According to r2SCAN, MnFe2CuN (P4/mmm, No. 123) has a zz component of the Cu electric-field-gradient tensor in its principal axis system of 0.12 ×10²¹ V/m², a copper electric field gradient (EFG) asymmetry parameter of 0.00, a Cu quadrupolar coupling constant C_Q (absolute value) of 0.665 MHz, a Cu NQR frequency ν_NQR (highest line) of 0.332 MHz, a zz component of the N electric-field-gradient tensor in its principal axis system of 0.65 ×10²¹ V/m² and a nitrogen electric field gradient (EFG) asymmetry parameter of 0.00.

According to r2SCAN+U+rVV10, haydeeite (Cu3Mg(OH)6Cl2) has a zz component of the Cu electric-field-gradient tensor in its principal axis system of -15.0 ×10²¹ V/m², a copper electric field gradient (EFG) asymmetry parameter of 0.12, a Cu quadrupolar coupling constant C_Q (absolute value) of 79.6 MHz, a Cu NQR frequency ν_NQR (highest line) of 39.9 MHz, a zz component of the Mg electric-field-gradient tensor in its principal axis system of 1.25 ×10²¹ V/m² and a magnesium electric field gradient (EFG) asymmetry parameter of 0.00.

At the r2SCAN+U level, Np2O2Cl5 (C2/m, No. 12) shows a zz component of the O electric-field-gradient tensor in its principal axis system of 2.84 ×10²¹ V/m², an oxygen electric field gradient (EFG) asymmetry parameter of 0.26, an O quadrupolar coupling constant C_Q (absolute value) of 1.76 MHz and an O NQR frequency ν_NQR (highest line) of 0.521 MHz.

According to r2SCAN, Ti2PdCu2 (P4/nmm) has a zz component of the Pd electric-field-gradient tensor in its principal axis system of -6.77 ×10²¹ V/m², a palladium electric field gradient (EFG) asymmetry parameter of 0.00, a Pd quadrupolar coupling constant C_Q (absolute value) of 108 MHz and a Pd NQR frequency ν_NQR (highest line) of 32.4 MHz.

According to r2SCAN, YMgRh (Pnma, No. 62) has a zz component of the Y electric-field-gradient tensor in its principal axis system of 3.50 ×10²¹ V/m², an yttrium electric field gradient (EFG) asymmetry parameter of 0.14, a zz component of the Mg electric-field-gradient tensor in its principal axis system of -0.67 ×10²¹ V/m², a magnesium electric field gradient (EFG) asymmetry parameter of 0.16, a Mg quadrupolar coupling constant C_Q (absolute value) of 3.21 MHz and a Mg NQR frequency ν_NQR (highest line) of 0.958 MHz.

At the r2SCAN+rVV10 level, C7H9N (C2/c, No. 15) shows a zz component of the N electric-field-gradient tensor in its principal axis system of -9.88 ×10²¹ V/m², a nitrogen electric field gradient (EFG) asymmetry parameter of 0.36, a N quadrupolar coupling constant C_Q (absolute value) of 4.88 MHz and a N NQR frequency ν_NQR (highest line) of 4.10 MHz.

At the r2SCAN level, Y6NiRu (Pmc21, No. 26) shows a zz component of the Ni electric-field-gradient tensor in its principal axis system of 4.76 ×10²¹ V/m², a nickel electric field gradient (EFG) asymmetry parameter of 0.43, a Ni quadrupolar coupling constant C_Q (absolute value) of 18.7 MHz, a Ni NQR frequency ν_NQR (highest line) of 9.61 MHz, a zz component of the Ru electric-field-gradient tensor in its principal axis system of 6.44 ×10²¹ V/m² and a ruthenium electric field gradient (EFG) asymmetry parameter of 0.61.

According to r2SCAN, SrIr4SnP2 (P4/mmm, No. 123) has a zz component of the Sr electric-field-gradient tensor in its principal axis system of -6.62 ×10²¹ V/m², a strontium electric field gradient (EFG) asymmetry parameter of 0.00, a Sr quadrupolar coupling constant C_Q (absolute value) of 48.8 MHz, a Sr NQR frequency ν_NQR (highest line) of 8.13 MHz, a zz component of the Sn electric-field-gradient tensor in its principal axis system of -3.53 ×10²¹ V/m² and a tin electric field gradient (EFG) asymmetry parameter of 0.00.

At the r2SCAN level, KCd2IO6 (R3, No. 146) shows a zz component of the K electric-field-gradient tensor in its principal axis system of 1.55 ×10²¹ V/m², a potassium electric field gradient (EFG) asymmetry parameter of 0.00, a K quadrupolar coupling constant C_Q (absolute value) of 2.26 MHz, a K NQR frequency ν_NQR (highest line) of 1.13 MHz, a zz component of the I electric-field-gradient tensor in its principal axis system of 0.45 ×10²¹ V/m² and an iodine electric field gradient (EFG) asymmetry parameter of 0.00.

According to r2SCAN+rVV10, Bi2AsSe (P2/c) has a zz component of the As electric-field-gradient tensor in its principal axis system of 2.36 ×10²¹ V/m², an arsenic electric field gradient (EFG) asymmetry parameter of 1, an As quadrupolar coupling constant C_Q (absolute value) of 17.7 MHz, an As NQR frequency ν_NQR (highest line) of 10.2 MHz, a zz component of the Se electric-field-gradient tensor in its principal axis system of -4.71 ×10²¹ V/m² and a selenium electric field gradient (EFG) asymmetry parameter of 0.67.

According to r2SCAN, BaRh2In2 (I4/mmm) has a zz component of the In electric-field-gradient tensor in its principal axis system of 1.93 ×10²¹ V/m², an indium electric field gradient (EFG) asymmetry parameter of 0.00, an In quadrupolar coupling constant C_Q (absolute value) of 36.0 MHz and an In NQR frequency ν_NQR (highest line) of 5.99 MHz.

According to r2SCAN+rVV10, C4H7N3O2S (P2/c, No. 13) has a zz component of the S electric-field-gradient tensor in its principal axis system of 21.5 ×10²¹ V/m², a sulfur electric field gradient (EFG) asymmetry parameter of 0.56, a S quadrupolar coupling constant C_Q (absolute value) of 36.1 MHz and a S NQR frequency ν_NQR (highest line) of 19.0 MHz.

According to r2SCAN, SrAg4As2 (P42/mnm, No. 136) has a zz component of the Sr electric-field-gradient tensor in its principal axis system of -2.03 ×10²¹ V/m², a strontium electric field gradient (EFG) asymmetry parameter of 0.59, a Sr quadrupolar coupling constant C_Q (absolute value) of 15.0 MHz, a Sr NQR frequency ν_NQR (highest line) of 2.43 MHz, a zz component of the Ag electric-field-gradient tensor in its principal axis system of 5.39 ×10²¹ V/m² and a silver electric field gradient (EFG) asymmetry parameter of 0.25.

At the r2SCAN+U+rVV10 level, Fe2Cl3F (C2/m) shows a zz component of the F electric-field-gradient tensor in its principal axis system of -5.52 ×10²¹ V/m² and a fluorine electric field gradient (EFG) asymmetry parameter of 0.26.

According to r2SCAN+rVV10, AgNb2F12 (P-1) has a zz component of the Ag electric-field-gradient tensor in its principal axis system of -22.5 ×10²¹ V/m², a silver electric field gradient (EFG) asymmetry parameter of 0.10, a zz component of the Nb electric-field-gradient tensor in its principal axis system of -5.99 ×10²¹ V/m², a niobium electric field gradient (EFG) asymmetry parameter of 0.33, a Nb quadrupolar coupling constant C_Q (absolute value) of 46.4 MHz and a Nb NQR frequency ν_NQR (highest line) of 7.66 MHz.

According to r2SCAN, double perovskite Ba2MgUO6 has a zz component of the Ba electric-field-gradient tensor in its principal axis system of 0.00 ×10²¹ V/m², a zz component of the Mg electric-field-gradient tensor in its principal axis system of 0.00 ×10²¹ V/m², a zz component of the U electric-field-gradient tensor in its principal axis system of 0.00 ×10²¹ V/m², a zz component of the O electric-field-gradient tensor in its principal axis system of 0.66 ×10²¹ V/m², an oxygen electric field gradient (EFG) asymmetry parameter of 0.00 and an O quadrupolar coupling constant C_Q (absolute value) of 0.406 MHz.

According to r2SCAN+rVV10, ZrCl (R-3m) has a zz component of the Zr electric-field-gradient tensor in its principal axis system of -0.82 ×10²¹ V/m², a zirconium electric field gradient (EFG) asymmetry parameter of 0.00, a Zr quadrupolar coupling constant C_Q (absolute value) of 3.50 MHz, a Zr NQR frequency ν_NQR (highest line) of 1.05 MHz, a zz component of the Cl electric-field-gradient tensor in its principal axis system of 0.65 ×10²¹ V/m² and a chlorine electric field gradient (EFG) asymmetry parameter of 0.00.

According to r2SCAN+rVV10, K2CaPbSb2 (Ibam) has a zz component of the K electric-field-gradient tensor in its principal axis system of -0.46 ×10²¹ V/m², a potassium electric field gradient (EFG) asymmetry parameter of 0.36, a K quadrupolar coupling constant C_Q (absolute value) of 0.665 MHz, a K NQR frequency ν_NQR (highest line) of 0.340 MHz, a zz component of the Ca electric-field-gradient tensor in its principal axis system of -0.97 ×10²¹ V/m² and a calcium electric field gradient (EFG) asymmetry parameter of 0.05.

According to r2SCAN+rVV10, La5YSe6 (C2/m, No. 12) has a zz component of the Y electric-field-gradient tensor in its principal axis system of 0.59 ×10²¹ V/m² and an yttrium electric field gradient (EFG) asymmetry parameter of 0.02.

According to r2SCAN, CaY2Au4In (R-3m, No. 166) has a zz component of the Ca electric-field-gradient tensor in its principal axis system of -1.06 ×10²¹ V/m², a calcium electric field gradient (EFG) asymmetry parameter of 0.00, a Ca quadrupolar coupling constant C_Q (absolute value) of 1.05 MHz, a Ca NQR frequency ν_NQR (highest line) of 0.225 MHz, a zz component of the Y electric-field-gradient tensor in its principal axis system of 1.54 ×10²¹ V/m² and an yttrium electric field gradient (EFG) asymmetry parameter of 0.00.

At the r2SCAN level, CrAsTe (P213) shows a zz component of the Cr electric-field-gradient tensor in its principal axis system of -0.196 ×10²¹ V/m², a chromium electric field gradient (EFG) asymmetry parameter of 0.00, a Cr quadrupolar coupling constant C_Q (absolute value) of 0.712 MHz, a Cr NQR frequency ν_NQR (highest line) of 0.356 MHz, a zz component of the As electric-field-gradient tensor in its principal axis system of 29.0 ×10²¹ V/m² and an arsenic electric field gradient (EFG) asymmetry parameter of 0.00.

According to r2SCAN, ZrRhIn2 (Cmcm, No. 63) has a zz component of the In electric-field-gradient tensor in its principal axis system of -10.4 ×10²¹ V/m², an indium electric field gradient (EFG) asymmetry parameter of 0.07, an In quadrupolar coupling constant C_Q (absolute value) of 195 MHz and an In NQR frequency ν_NQR (highest line) of 32.5 MHz.

At the r2SCAN level, Ti8Cu3Zn (P4/mmm, No. 123) shows a zz component of the Zn electric-field-gradient tensor in its principal axis system of -1.65 ×10²¹ V/m², a zinc electric field gradient (EFG) asymmetry parameter of 0.00, a Zn quadrupolar coupling constant C_Q (absolute value) of 4.86 MHz and a Zn NQR frequency ν_NQR (highest line) of 1.46 MHz.

At the r2SCAN level, Sr3Cu2Ge4 (C2/m, No. 12) shows a zz component of the Cu electric-field-gradient tensor in its principal axis system of 4.82 ×10²¹ V/m², a copper electric field gradient (EFG) asymmetry parameter of 0.06, a Cu quadrupolar coupling constant C_Q (absolute value) of 25.7 MHz and a Cu NQR frequency ν_NQR (highest line) of 12.8 MHz.